Fe3NiB4 (Imm2) / SevenNet-l3i5 (machine-learned potential) / cell volume V (Z = 2) 128.3 Å³
CsMgSb (P4/nmm) / r2SCAN / volume of the conventional unit cell (6 atoms) 220.4 Å³
Cs2PdSe4 (Ibam) / r²SCAN+rVV10 / cell volume 957.3 Å³ / number of formula units Z 4
Ba4Sr2Ca3 (C2/m) / PBEsol / unit cell volume 908.6 Å³ / number of formula units Z 2 / volume per atom 50.48 Å³
Ag4Al3 (Immm) / EAM (force field) (remark: doubtful: it relaxed to a cell whose proportions differ from the given one's by over 8%) / cell volume (14 atoms) 234.2 Å³ / volume per atom 16.73 Å³
wurtzite CuCl / PET-OMat-S+D3(BJ) (machine-learned potential) / unit-cell volume 75.23 Å³ / number of atoms in the cell 4 / volume per atom 18.81 Å³
NbPtGa2 (P4/mmm) / r2SCAN / unit-cell volume 62.28 Å³ / number of atoms in the cell 4
CsLaCl4 (R-3m) / PBEsol / unit cell volume (hexagonal axes, Z = 3) 585.8 Å³